We ran rSCAN on ZnTe (space group F-43m) and found that its unit cell volume is 229.2 Å³ and its number of formula units Z is 4.

When ZrTaGaC (space group P3m1) is calculated with r2SCAN, the unit cell volume (Z = 4) is 246.3 Å³.

We ran PBE+D3(BJ) on monoclinic PdNb2S6 (space group C2/m) and found that its unit cell volume is 332.0 Å³ and its number of formula units Z is 2.

When tetragonal Ba2Au (space group I4/mcm) is calculated with PET-MAD-S 1.6 (machine-learned potential), the unit cell volume is 489.6 Å³, the number of atoms in the cell is 12 and the volume per atom is 40.80 Å³.

When tetragonal La4Ge2Bi (space group I-42d) is calculated with r²SCAN+rVV10, the unit cell volume is 861.6 Å³ and the number of atoms in the cell is 28.

We ran r2SCAN on orthorhombic Fe5Pd (space group Cmmm) and found that its unit cell volume (12 atoms) is 150.2 Å³.

When trigonal Cu2HfS2Cl2 (space group P-3m1) is calculated with r²SCAN+rVV10, the unit cell volume is 139.3 Å³, the number of formula units Z is 1 and the volume per atom is 19.90 Å³.

When Pd is calculated with PBE, the unit cell volume is 61.44 Å³ and the number of atoms in the cell is 4.